Formula  Space group  Functional  Result
W2NiCu  P-3  r2SCAN  unit cell volume 968.4 Å³; number of formula units Z 18
Ga3Ir2NiTi3  P-62m  MACE-MPA-0 (machine-learned potential)  unit cell volume 132.7 Å³; number of atoms in the cell 9
Ag3K3P2  R-3m  HSE06  unit cell volume (hexagonal axes, 24 atoms) 652.3 Å³
C4HfTaW2  C2/m  PBEsol  unit cell volume (Z = 2) 173.4 Å³
CoGa2O6Pt  P-1  r2SCAN+U  unit cell volume 220.6 Å³; number of formula units Z 2
AlB3O9Sr3  R-3  r2SCAN  unit cell volume (hexagonal axes, 96 atoms) 1092 Å³
Al2LaLuO6  R32  MACE-MPA-0 (machine-learned potential)  unit cell volume (hexagonal axes) 319.1 Å³; number of formula units Z 3
Ag3Te  Pm-3m  CHGNet 0.3.0 (machine-learned potential)  unit cell volume 83.57 Å³; number of atoms in the cell 4
AlGa2N3  Cm  PBE  unit cell volume (Z = 4) 273.3 Å³
AgLiP2S6  C2  PBEsol  unit cell volume (20 atoms) 404.2 Å³
AlGaTeSe  P3m1  PET-OMat-S+D3(BJ) (machine-learned potential)  unit cell volume 218.2 Å³; number of formula units Z 2; volume per atom 27.28 Å³
ordered Mg0.2Hg0.4Zn0.4Te  R3m  LDA  unit cell volume (hexagonal axes, 30 atoms) 909.0 Å³; volume per atom 30.30 Å³
B4C3Ti3W2  P-6m2  r2SCAN  unit cell volume 114.4 Å³; number of formula units Z 1
Na4TiO4 (sodium orthotitanate)  P-1  r2SCAN  unit cell volume (18 atoms) 250.4 Å³
Ba3BPO3  P63/mmc  MACE-MPA-0 (machine-learned potential)  unit cell volume 357.9 Å³; number of formula units Z 2
ilmenite CdTiO3  R-3  AM05  unit cell volume (hexagonal axes, 30 atoms) 355.6 Å³
double perovskite barium magnesium tungstate  Fm-3m  SCAN  unit cell volume 530.8 Å³; number of formula units Z 4; volume per atom 13.27 Å³
YAlO3 (yttrium monoaluminate)  Imma  PET-OMAD-S (machine-learned potential)  unit cell volume 201.9 Å³; number of atoms in the cell 20
LuScCCl2  P2/m  HSE06+D3(BJ)  unit cell volume 185.1 Å³; number of formula units Z 2
lonsdaleite elemental silicon  -  PBE  unit cell volume (4 atoms) 81.70 Å³
Ir2Ti  Cmmm  PBEsol  unit cell volume 171.7 Å³; number of atoms in the cell 12; volume per atom 14.31 Å³
LaScNi2Ga2  P-3m1  r2SCAN  unit cell volume (Z = 1) 110.2 Å³
Se2Sn3Te  P21/m  PBEsol  unit cell volume 333.7 Å³; number of atoms in the cell 12; volume per atom 27.80 Å³
MnCr2O4  Fd-3m  PBEsol  unit cell volume 579.5 Å³; number of atoms in the cell 56